Computed values

Crystal  Space group  Method  Remark  Result
Cu3Au-type InPt3  -  r²SCAN+D3(BJ)  -  cell volume (Z = 1) 63.80 Å³
Sr2Fe3O3Se2  Pbam  r²SCAN  -  cell volume 316.8 Å³; number of formula units Z 2; volume per atom 15.84 Å³
MoWGeSi3  Pm, monoclinic  GGA-PBEsol  -  unit cell volume 164.6 Å³; number of formula units Z 2
SrBa2I6  P-6, hexagonal  r²SCAN+rVV10  -  cell volume V 363.2 Å³; number of formula units Z 1
LuMgNS  P4/mmm, tetragonal  LAK  -  unit cell volume 63.01 Å³; number of formula units Z 1
ordered In0.4Al0.6As0.4Sb0.6  Cm, monoclinic  GGA-PBEsol  -  unit cell volume (20 atoms) 568.7 Å³
NaNCO  R3m  vdW-DF2  -  cell volume (hexagonal axes, 12 atoms) 172.2 Å³
Mg6RhPt5  Cmmm  r²SCAN  -  cell volume (24 atoms) 365.2 Å³
1T-TaSe2  P-3m1  vdW-DF3-opt2  -  unit cell volume (3 atoms) 64.74 Å³; volume per atom 21.58 Å³
MnFe3Co  I4mm  MEAM (force field)  -  cell volume V (Z = 2) 117.9 Å³
SrSbO2I  Cmcm, orthorhombic  r²SCAN+rVV10  -  volume of the unit cell (20 atoms) 435.8 Å³
AgScSe2  P-421m, tetragonal  r²SCAN  -  unit cell volume (Z = 2) 175.4 Å³; volume per atom 21.93 Å³
InHf4C2Sb  P-6m2, hexagonal  rMS-RPBEl  -  volume of the conventional unit cell 138.9 Å³; number of atoms in the cell 8
Y5C  R-3m, rhombohedral  r²SCAN  -  cell volume V (hexagonal axes, Z = 3) 510.7 Å³
C11H12FIN4O3  P1, triclinic  rVV10  doubtful: the cell isn't fully relaxed  unit-cell volume (Z = 1) 315.2 Å³
SrSb3S3Br5  P1  r²SCAN+rVV10  -  volume of the unit cell (Z = 1) 340.1 Å³; volume per atom 28.34 Å³
Ca4Zn2NiO2S5  C2/m  r²SCAN  -  cell volume 1059 Å³; number of atoms in the cell 56
ZnPdRhCd  F-43m, cubic  OFR2  -  cell volume V (16 atoms) 238.9 Å³
Fe2LiNaAs2  P4mm, tetragonal  MACE-MPA-0 (machine-learned potential)  -  cell volume 94.76 Å³; number of formula units Z 1; volume per atom 15.79 Å³
V2InLi3O8  P4332, cubic  r²SCAN  -  unit cell volume 583.5 Å³; number of formula units Z 4
Cu2Fe4Ti5Hf  I4/mmm, tetragonal  r²SCAN  -  cell volume V 327.9 Å³; number of formula units Z 2
InGeO  P2/m, monoclinic  r²SCAN  -  volume of the unit cell (72 atoms) 1435 Å³
InZrSc2  P4/mmm, tetragonal  TM  -  unit cell volume 90.90 Å³; number of atoms in the cell 4
PdIn  P-6m2, hexagonal  GGA-PBEsol  -  unit cell volume (2 atoms) 35.71 Å³
FeSr2O3Cl  P4/nmm, tetragonal  r²SCAN+D3(BJ)  -  cell volume V 219.5 Å³; number of formula units Z 2
Li5Pt  P4/mmm  PET-OMAD-S (machine-learned potential)  -  cell volume 96.40 Å³; number of formula units Z 1
AlKSe2  I4/mcm, tetragonal  PBEsol+D3(BJ)  -  cell volume V 383.6 Å³; number of atoms in the cell 16
Sn3SiGe4  P-43m, cubic  GGA-PBEsol  -  unit cell volume 221.1 Å³; number of formula units Z 1
rhombohedral BiAgSe2  -  GGA-PBEsol  -  cell volume V (hexagonal axes) 285.0 Å³; number of atoms in the cell 12
Fe2Mg2Se5  C2/m, monoclinic  r²SCAN  -  conventional cell volume 382.3 Å³; number of atoms in the cell 18; volume per atom 21.24 Å³
In4NSb3  P3m1  r²SCAN  -  unit cell volume (Z = 1) 239.9 Å³
ZrVCSn  P3m1, trigonal  GGA-PBEsol  -  volume of the unit cell 74.90 Å³; number of formula units Z 1